formula & symmetry & functional & result \\
\hline
Zr$_{5}$Tl & Amm2, orthorhombic & DFT-r2SCAN & unit cell volume 278.6 Å³; number of atoms in the cell 12 \\
zirconium titanate (ZrTiO$_{4}$) & P2$_{1}$, monoclinic & DFT-PBEsol & unit cell volume 126.6 Å³; number of atoms in the cell 12 \\
C$_{18}$H$_{26}$N$_{4}$NiO$_{4}$ & P$\bar{1}$, triclinic & r²SCAN+rVV10 & volume of the unit cell (53 atoms) 459.5 Å³ \\
K$_{2}$LuScS$_{4}$ & P2/m, monoclinic & DFT-HSE06 & unit cell volume 191.8 Å³; number of formula units Z 1 \\
Y4Ag2InGa & R-3m & r²SCAN+D3(BJ)-ATM & volume of the conventional unit cell (hexagonal axes) 577.9 Å³; number of formula units Z 3 \\
Cs3TlHg2Br8 & P-3m1 & r²SCAN+rVV10 & unit cell volume (14 atoms) 563.5 Å³ \\
Nb3V2Si3 & P63/mcm & DFT-r2SCAN & unit cell volume 235.4 Å³; number of formula units Z 2 \\
Ca$_{3}$Au$_{5}$ & P$\bar{6}$2m, hexagonal & DFT-PBE & conventional cell volume 187.6 Å³; number of atoms in the cell 8; volume per atom 23.45 Å³ \\